Computed values

At the r2SCAN level, Tl2CuRhCl6 (I4/m) shows a magnetic moment per formula unit of 0.00 μB.